Simulation summary

- Ca-Pd-Au compound CaPdAu₆ (space group I4/mmm, #139): HSE formation energy per atom -0.32 eV atom⁻¹